Compound & Symmetry & Functional & Magnetic moment [μB/atom] \\
\hline
RbV4S8 & C2/m & r2SCAN & 0.38 \\